First-principles data

Al3 As4 In2 P1 in #119 | PET-MAD-S 1.6 (machine-learned potential) | unit cell volume: 489.1 Å³ | number of atoms in the cell: 20
ordered Sc₀.₇₅Ga₀.₂₅N in #166 | GGA-PBEsol | unit cell volume (hexagonal axes): 257.9 Å³ | number of atoms in the cell: 24 | volume per atom: 10.74 Å³
ZrWN2 in P3m1 | GGA-PBE | unit cell volume: 179.2 Å³ | number of formula units Z: 4
Ag1 As1 O3 in #160 | GGA-PBE (remark: doubtful: it relaxed to a cell whose proportions differ from the given one's by over 8%) | unit cell volume (hexagonal axes): 254.5 Å³ | number of formula units Z: 3
Ca2Tl3Al in Cm | LDA | unit cell volume (Z = 2): 304.0 Å³
Al2 Y8 Zn1 in #12 | GGA-PBEsol | unit cell volume: 586.6 Å³ | number of formula units Z: 2 | volume per atom: 26.67 Å³
Co1 Hg2 Se3 in #115 | r²SCAN | unit cell volume (12 atoms): 318.0 Å³
BeHF in I212121 | LDA (remark: doubtful: it relaxed to a cell whose proportions differ from the given one's by over 8%) | unit cell volume: 112.5 Å³ | number of formula units Z: 4 | volume per atom: 9.377 Å³
C1 Ge2 Si4 Sn1 in #156 | GGA-PBE | unit cell volume (8 atoms): 163.0 Å³
Cd3SSeTe in Imm2 | GGA-PBEsol | unit cell volume (Z = 2): 345.5 Å³
S2 Si1 in #137 | rev-vdW-DF2 | unit cell volume (6 atoms): 125.5 Å³ | volume per atom: 20.92 Å³
Sc1 Ta1 in #164 | GGA-PBEsol | unit cell volume (Z = 2): 79.76 Å³ | volume per atom: 19.94 Å³
Be1 Ti1 in #166 | MACE-MPA-0 (machine-learned potential) | unit cell volume (hexagonal axes, 6 atoms): 75.25 Å³
F2 Ga6 O10 Sn1 in #12 | rev-vdW-DF2 | unit cell volume (Z = 4): 878.6 Å³ | volume per atom: 11.56 Å³
S4 Sn1 W1 in #8 | r2SCAN+rVV10 | unit cell volume (Z = 2): 251.0 Å³
C3 Ce2 Mn2 in #12 | GGA-PBEsol | unit cell volume (14 atoms): 181.6 Å³
Ga1 P1 in #166 | GGA-PBE | unit cell volume (hexagonal axes): 251.9 Å³ | number of formula units Z: 6
Ga1 Hf2 Nb1 in #123 | PET-MAD-S 1.6 (machine-learned potential) | unit cell volume: 76.96 Å³ | number of formula units Z: 1
Ga2 U1 in #191 | GGA-PBEsol (remark: doubtful: the cell's symmetry or starting geometry may have kept it from a lower structure) | unit cell volume (Z = 1): 53.84 Å³
anti-La2O3-type Mg₃N₂ | GGA-PBEsol | unit cell volume (Z = 1): 57.52 Å³
Ni5 Ti1 in #65 | SevenNet-l3i5 (machine-learned potential) | unit cell volume: 136.7 Å³ | number of formula units Z: 2 | volume per atom: 11.39 Å³
Pt1 Ru4 in #139 | GGA-PBE | unit cell volume: 141.8 Å³ | number of atoms in the cell: 10 | volume per atom: 14.18 Å³
Ga3 La12 Pd1 in #229 | r²SCAN | unit cell volume: 954.6 Å³ | number of atoms in the cell: 32
Hg1 Li2 Se4 Sn1 in #121 | r2SCAN+rVV10 | unit cell volume (Z = 2): 411.5 Å³
Al2 O3 in #9 | r²SCAN | unit cell volume (20 atoms): 251.8 Å³
N1 Sc7 in #194 | r²SCAN | unit cell volume (Z = 2): 343.2 Å³
Ir1 Sn1 in #14 | r²SCAN | unit cell volume: 142.2 Å³ | number of atoms in the cell: 8
CsMgTlTe2 in C2/m | r²SCAN | unit cell volume: 823.7 Å³ | number of formula units Z: 4
Fe3 Sc1 Ti2 in #123 | PET-OMat-S (machine-learned potential) | unit cell volume: 81.45 Å³ | number of formula units Z: 1
Ir1 Ti1 Y1 in #129 | r²SCAN | unit cell volume: 125.5 Å³ | number of atoms in the cell: 6
Cl3 Fe1 Rb1 in #38 | r2SCAN+rVV10 | unit cell volume: 487.2 Å³ | number of atoms in the cell: 20
La1 Ni2 Ti1 in #38 | HSE | unit cell volume: 144.1 Å³ | number of atoms in the cell: 8